First-principles data

DFT-r2SCAN gives fluoroperovskite cesium calcium fluoride an electron effective mass mn* (density of states) of 0.46 m_0, a Nc at 300 K of 7.7e+18 cm^-3, an energy offset of the second conduction band from the first of 0.75 eV, a mh* of 7.0 m_0, a mh* (DOS) of 25 m_0 and a valence band effective density of states Nv at 300 K of 3.1e+21 cm^-3.
DFT-r2SCAN gives Ca2Ni3Sn5 (space group Ibam) a zz component of the Ca electric-field-gradient tensor in its principal axis system of -0.68 ×10²¹ V/m², a (Vxx − Vyy)/Vzz at the Ca site of 0.35, a magnitude of e²qQ/h at the Ca site of 0.672 MHz and a highest pure quadrupole resonance frequency of calcium of 0.142 MHz.
DFT-HSE06 predicts that SrMgZn (space group No. 187) has a calculated energy gap of 0.0 eV.
Measurements on PtS (P42/mmc) find an optical gap of 0.8 eV (300 K, direct). DFT (LDA) gives tetragonal platinum(II) sulfide a calculated minimum direct band gap of 0.386 eV.
constrained RPA (on r2SCAN's bands without spin) predicts that Na₂NbSe₃ (space group No. 193) has a cRPA Hund's coupling J for the frontier d bands of 0.24 eV, a ratio (cost of electron transfer between two ions)/(orbital broadening by hopping) of 0.82, a frontier d-band interaction-to-bandwidth ratio U/W (cRPA) of 1.32 and a cRPA Hubbard U for the frontier d bands of 1.8 eV.
DFT-r2SCAN predicts that ReFeP (space group Pnma) has a shortest Fe–P bond length of 2.15 angstrom and a shortest Re–P bond length of 2.29 angstrom.
DFT-r2SCAN predicts that HgCuO (space group No. 11) (remark: doubtful) has an effective mass of electrons of 0.46 m_0.
MS-PBEl gives MnAsS₄ (space group No. 12) a magnetic moment per atom of 0.4 μB per atom.
DFT-r2SCAN predicts that TbMoO₄Cl (space group No. 12) has an electron effective mass mn* (density of states) of 1.5 m_0, a Nc at 300 K of 4.6e+19 cm^-3, an energy offset of the second conduction band from the first of 0.36 eV, a mh* of 1.7 m_0, a mh* (DOS) of 9.7 m_0 and a valence band effective density of states Nv at 300 K of 7.6e+20 cm^-3.
DFT-r2SCAN gives Ba₂CaWN₄ (space group No. 61) a zz component of the Ca electric-field-gradient tensor in its principal axis system of 3.03 ×10²¹ V/m², a (Vxx − Vyy)/Vzz at the Ca site of 0.79, a magnitude of e²qQ/h at the Ca site of 2.99 MHz, a highest pure quadrupole resonance frequency of calcium of 0.597 MHz, a zz component of the W electric-field-gradient tensor in its principal axis system of -10.2 ×10²¹ V/m² and a (Vxx − Vyy)/Vzz at the W site of 0.62.
DFT-r2SCAN gives EuNiIO₆ (space group No. 149) an ε2 at 3 eV excluding the intraband (Drude) term of 0.93 and an ε2 at 5 eV excluding the intraband (Drude) term of 2.6.
DFT-r2SCAN gives YbY₂RhPd₂Pb₃ (space group No. 38) a zz component of the Y electric-field-gradient tensor in its principal axis system of -0.62 ×10²¹ V/m², a (Vxx − Vyy)/Vzz at the Y site of 0.92, a zz component of the Rh electric-field-gradient tensor in its principal axis system of 9.94 ×10²¹ V/m², a (Vxx − Vyy)/Vzz at the Rh site of 0.10, a zz component of the Pd electric-field-gradient tensor in its principal axis system of 13.7 ×10²¹ V/m² and a (Vxx − Vyy)/Vzz at the Pd site of 0.09.